Simulation summary

Task: estimate the r²SCAN result for Nb8Rh23Ir [P4/mmm].
Answer: cell volume 462.7 Å³ and number of formula units Z 1

Task: estimate the PBE+U result for CaFe₃V₄O₁₂ [C2/m, no. 12].
Answer: cell volume (40 atoms) 421.6 Å³

Task: estimate the r²SCAN result for BaCo₂N₂ [I4/mcm, no. 140].
Answer: cell volume (Z = 4) 328.4 Å³ and volume per atom 16.42 Å³

Q: What does r²SCAN give for Y₂NbRu₃ [P4/mmm, no. 123]?
A: The cell volume (Z = 1) is 109.3 Å³ and the volume per atom is 18.22 Å³.

Task: estimate the r²SCAN result for B₄P₂AsSb [P4̄m2, no. 115].
Answer: cell volume (Z = 1) 108.9 Å³ and volume per atom 13.62 Å³

Q: What does r²SCAN give for LuCr₄Si₂ [Pnnm, no. 58]?
A: The cell volume is 210.8 Å³, the number of formula units Z is 2 and the volume per atom is 15.06 Å³.

Task: estimate the rev-vdW-DF2 result for Al₅BN₆ [P6̄2m, no. 189].
Answer: cell volume 142.0 Å³ and number of formula units Z 1

Q: What does SevenNet-l3i5 (machine-learned potential) give for MgSnZn₂O₄ [C2/m, no. 12]?
A: The cell volume is 193.7 Å³ and the number of formula units Z is 2.

Q: What does PBEsol give for TiP [P6₃/mmc, no. 194]?
A: The cell volume is 61.33 Å³ and the number of atoms in the cell is 4.

Task: estimate the rVV10 result for CFN [Pmmn, no. 59].
Answer: cell volume 99.95 Å³ and number of formula units Z 2

Q: What does WC give for Cd₂Mg₃ZnS₆ [Cm, no. 8]?
A: The cell volume (Z = 2) is 556.7 Å³.

Task: estimate the SevenNet-0 (machine-learned potential) result for ReCo3 [P63/mmc].
Answer: cell volume (8 atoms) 91.34 Å³